[r2SCAN meta-GGA] Nd4O4Se3 [Amm2] (remark: signs depend on the cell's orientation): SHG coefficient d31 = -41.8 pm/V, SHG coefficient d33 = -2.31 pm/V, SHG coefficient d32 = -0.06 pm/V
[r2SCAN meta-GGA] Sr3Al3Ge2SbO14 [P321] (remark: signs depend on the cell's orientation): SHG coefficient d11 = -1.14 pm/V
[r2SCAN meta-GGA] orthorhombic CdLi2SiO4 [Pmn21] (remark: signs depend on the cell's orientation): SHG coefficient d33 = -0.44 pm/V, SHG coefficient d31 = -0.39 pm/V, SHG coefficient d32 = 0.34 pm/V
[r2SCAN meta-GGA] shimazakiite-4O (Ca2B2O5) (remark: signs depend on the cell's orientation): SHG coefficient d14 = 0.08 pm/V